Simulation summary

compound; symmetry; functional; result
MnPO4·H2O; C2/c; r2SCAN+U; "electron effective mass me* along the b direction 12 mₑ; me* at 3° from c 15 mₑ"
Tl5Br2Cl3; C2/m; r2SCAN+rVV10; "effective mass of electrons at an angle of 22° to [101] 0.30 mₑ; effective mass of electrons at an angle of 2° to [10−1] 0.34 mₑ; electron effective mass me* along the b direction 0.36 mₑ"
C26H24MnN6O2S2; P-1; r2SCAN+rVV10; "effective mass of electrons at an angle of 5° to [1−10] 2.5 mₑ; effective mass of electrons at an angle of 19° to [110] 8.5 mₑ"
C18H16F4N2; P-1; r2SCAN+rVV10; "effective mass of electrons at an angle of 17° to [110] 3.4 mₑ; me* at 20° from c 5.5 mₑ"
MgGa2TeO6; C2/c; DFT (r2SCAN); "me* at 11° from c 0.60 mₑ; electron effective mass me* along the b direction 0.86 mₑ; CB effective mass me* at 11° from the a* direction 4.5 mₑ"
CuSi2P3; Cc; DFT (r2SCAN); "CB effective mass me* at 35° from the a* direction 0.18 mₑ; electron effective mass me* along the b direction 0.47 mₑ; me* at 35° from c 4.8 mₑ"
bismuth nickel ruthenium oxide (Bi2NiRuO8); Cmmm; r2SCAN+U; "electron effective mass along c 0.97 mₑ; electron effective mass me* along the b direction 1.2 mₑ; electron effective mass along a 6.2 mₑ"
rubidium phosphide; P63/mmc; r2SCAN+rVV10; "electron eff. mass (ab plane) 0.20 mₑ; electron effective mass along c 0.14 mₑ"
radium niobium fluoride (RaNbF6); C2/m; DFT (r2SCAN); "CB effective mass me* at 16° from the a* direction 9.4 mₑ; me* at 16° from c 11 mₑ; electron effective mass me* along the b direction 12 mₑ"
C32H26O2; P-1; r2SCAN+rVV10; "electron effective mass me* at 12° from a 2.5 mₑ; me* at 4° from c 10 mₑ; electron effective mass at 3° from the normal to the ac plane 42 mₑ"
tungsten difluoride dioxide; Cc; r2SCAN+rVV10; "electron effective mass along c 0.39 mₑ; electron effective mass me* along the b direction 1.2 mₑ"
HP-KB3O5; C2/c; DFT (r2SCAN); "effective mass of electrons at an angle of 6° to [101] 0.55 mₑ; electron effective mass me* along the b direction 0.69 mₑ; effective mass of electrons at an angle of 2° to [10−1] 0.77 mₑ"
Fr3Sb2Cl9; P-3m1; r2SCAN+rVV10; "electron eff. mass (ab plane) 1.0 mₑ; electron effective mass along c 0.67 mₑ"
Li3FeO2F2; P2/c; r2SCAN+U; electron effective mass along c 2.5 mₑ
Y3ONS2; C2/m; DFT (r2SCAN); "electron effective mass me* along the b direction 0.46 mₑ; me* at 5° from c 2.3 mₑ; CB effective mass me* at 5° from the a* direction 7.2 mₑ"
RbPHSe3; C2/m; r2SCAN+rVV10; "electron effective mass me* along the b direction 0.27 mₑ; electron effective mass me* at 2° from a 0.30 mₑ; electron effective mass at 2° from the normal to the ab plane 2.7 mₑ"